First-principles data

According to r2SCAN with HSE06 band edges, a missing O atom in Li2Rb2SiO4 [P-1] (site 2i at 0.23 0.21 0.9) (remark: further charges may be stable) has a number of unpaired electrons in the +2 charge state of 0.00, a number of unpaired electrons in the +1 charge state of 1 and a number of unpaired electrons in the 0 charge state of 0.00.
At the r2SCAN+rVV10 level, Ag2HgSiTeSe3 [Cm] shows a me* along b of 0.095 m_0, an effective mass of conduction electrons along a direction inclined 18° to the reciprocal lattice vector a* of 0.14 m_0 and an effective electron mass at 18° to the c direction of 0.15 m_0.
According to r2SCAN, SnIr2Y2 [C2/c] has an Y-site Vzz of -5.82 ×10²¹ V/m², an yttrium electric field gradient (EFG) asymmetry parameter of 0.96, a Sn-site Vzz of -7.84 ×10²¹ V/m² and a tin electric field gradient (EFG) asymmetry parameter of 0.81.
According to r2SCAN, RhTeS2 [R-3m] has a Rh 4d contribution to N(EF) in states per eV per Rh atom of 0.10, a Te 5s contribution to N(EF) in states per eV per Te atom of 0.014, a Te 5p contribution to N(EF) in states per eV per Te atom of 0.90 and a S 3p contribution to N(EF) in states per eV per S atom of 0.052.
According to r2SCAN, RuPdCa2O6 [C2/m] has an average volume of calcium atoms by Bader partitioning of 11.6 Å^3, an average volume of palladium atoms by Bader partitioning of 11.7 Å^3, an average volume of ruthenium atoms by Bader partitioning of 10.0 Å^3 and an average volume of oxygen atoms by Bader partitioning of 11.9 Å^3.
According to PET-OMat-S (machine-learned potential), Y2NiGe [Amm2] has an E_f of -0.7 eV atom⁻¹.
According to r2SCAN+rVV10, P-4m2 AlGaAs2(100) [zincblende (110)] on P-4m2 InGaP2(100) [zincblende (110)] has a work of separation of 1.99 J/m^2, a minimum atom–atom separation across the interface of 2.36 Å and an interface dipole potential step of -0.22 eV.
According to r2SCAN+rVV10, MnC6H2O4N2·2H2O [P-1] has an electron effective mass me* at 15° from a of 1.1 m_0, an electron effective mass me* at 20° to [111] of 3.2 m_0 and an electron effective mass me* at 7° to [01−1] of 4.4 m_0.
At the PET-OMat-S (machine-learned potential) level, VCr [Imma] shows a polycrystalline shear modulus in the Voigt-Reuss-Hill approximation of 55.78 GPa, a Hill-averaged Young's modulus of 153.7 GPa, a Poisson's ratio (Voigt–Reuss–Hill average) of 0.377, an isotropic aggregate VP of 6.402 km s⁻¹, a vt (polycrystal) of 2.843 km s⁻¹ and a Debye temperature ΘD from the average sound velocity of 412.9 K.
According to r2SCAN, Sr3Mg4Ga4 [Immm] has a lightness in the CIE L*a*b* color space of 74, a color coordinate a* of 11, a CIELAB b* of -4 and a chroma C* of 12.
At the r2SCAN level, AuZr [P4/nmm] shows a Zr-site Vzz of 4.69 ×10²¹ V/m², a zirconium electric field gradient (EFG) asymmetry parameter of 0.00, an absolute value of the nuclear quadrupole coupling constant of zirconium of 20.0 MHz and a highest pure quadrupole resonance frequency of zirconium of 5.99 MHz.
According to PET-OMat-S (machine-learned potential), Ti2GaP [Cmcm] has a lowest optical phonon frequency at Γ (imaginary shown as negative) of 85.51 cm^-1.